Computed values

1. NiRbCsCl5 [Imm2]: GGA-PBEsol cell volume (16 atoms) 479.1 Å³, volume per atom 29.95 Å³
2. BeHgGe2As4 [I-4]: r²SCAN volume of the conventional unit cell (Z = 2) 359.7 Å³
3. BaO [P63/mmc]: PET-OMAD-S (machine-learned potential) unit cell volume (4 atoms) 97.55 Å³
4. CuLu3O6 [P-1]: MACE-MPA-0+D3(BJ) (machine-learned potential) conventional cell volume 120.9 Å³, number of formula units Z 1
5. LiMoO2 [R-3m]: r²SCAN+U unit cell volume (hexagonal axes, Z = 3) 121.9 Å³
6. NiSrSi [P4/nmm]: HISS+SOC unit-cell volume (Z = 2) 143.5 Å³
7. Hf2LaNaSe6 [Amm2]: GGA-PBE unit-cell volume (Z = 2) 573.4 Å³
8. FeBaO3 [Pm-3m]: GGA-PBEsol conventional cell volume 59.70 Å³, number of atoms in the cell 5, volume per atom 11.94 Å³
9. Pt3VS4O16 [P-1]: r²SCAN unit cell volume (24 atoms) 348.5 Å³, volume per atom 14.52 Å³
10. BaV2O5 [C2]: PBE+U unit cell volume 613.0 Å³, number of atoms in the cell 48
11. Sr2MnZnO2S2 [Cm]: r²SCAN conventional cell volume 311.7 Å³, number of atoms in the cell 16, volume per atom 19.48 Å³
12. Ta8Si [I4/mmm]: r²SCAN cell volume 315.3 Å³, number of formula units Z 2
13. TiCo4Rh3 [Pmm2]: PET-OMat-S (machine-learned potential) volume of the conventional unit cell 101.6 Å³, number of formula units Z 1
14. Ni3IrSi4 [Pmc21]: r²SCAN unit cell volume (16 atoms) 201.4 Å³
15. TiTa2W3 [P-3m1]: r²SCAN+SOC volume of the conventional unit cell (6 atoms) 99.27 Å³
16. Sr3EuN2I2 [P3m1]: r²SCAN+rVV10 unit cell volume 208.3 Å³, number of atoms in the cell 8